Calculated properties

Crystal; Symmetry; Theory; Lowest optical phonon at the zone centre (negative if imaginary) [cm⁻¹]
CuBiTiS₄; Imma, no. 74; PET-OMat-S (machine-learned potential); -48.01